DFT results

| crystal | space group | theory | result |
|---|---|---|---|
| MgSr4Se5 | R-3m, #166 | PET-OMAD-S (machine-learned potential) | unit-cell volume (hexagonal axes, 30 atoms) 830.1 Å³ |
| Ni3Sn-type Al3La | - | RPBE | volume of the unit cell (8 atoms) 183.3 Å³; volume per atom 22.91 Å³ |
| ZnAuLaCa | F-43m, #216 | DFT-PBEsol | cell volume V (Z = 4) 390.0 Å³; volume per atom 24.37 Å³ |
| AuBiTe2 | R-3m | HSE12 | volume of the conventional unit cell (hexagonal axes) 340.5 Å³; number of atoms in the cell 12 |
| Ru4NbWTi2 | P4/mmm, #123 | r²SCAN+D3(BJ) | conventional cell volume 117.4 Å³; number of atoms in the cell 8 |
| Ti4C2SbTe | P-6m2, #187 | DFT-r2SCAN | cell volume V 120.2 Å³; number of atoms in the cell 8 |
| Co6RuW | P-6m2, #187 | MACE-MPA-0 (machine-learned potential) | unit cell volume (8 atoms) 92.54 Å³ |
| WVNb2 | Fm-3m, #225 | optPBE-vdW | conventional cell volume (Z = 4) 265.0 Å³ |
| Ag6STeI2 | C2, #5 | PET-OMAD-S (machine-learned potential) | unit cell volume (20 atoms) 496.9 Å³ |
| WB | P21/m | r²SCAN+rVV10 | conventional cell volume 41.17 Å³; number of formula units Z 2 |
| Sc2SbTe | R-3m | DFT-r2SCAN | cell volume (hexagonal axes) 307.7 Å³; number of atoms in the cell 12; volume per atom 25.64 Å³ |
| BaClBr | Pnma, #62 | r²SCAN+D3(BJ) | unit cell volume 392.8 Å³; number of formula units Z 4 |
| Zr2SnP | P63/mmc | PET-OMat-S (machine-learned potential) | unit cell volume (8 atoms) 169.9 Å³ |
| PuBiAg2Se4 | P2/m, #10 | DFT-r2SCAN | unit cell volume 199.4 Å³; number of atoms in the cell 8; volume per atom 24.93 Å³ |
| InSc2LaN | P4/mmm, #123 | DFT-PBEsol | unit cell volume 102.5 Å³; number of formula units Z 1 |
| W2MnYO8 | P1, #1 | r²SCAN+U | unit-cell volume (12 atoms) 150.6 Å³; volume per atom 12.55 Å³ |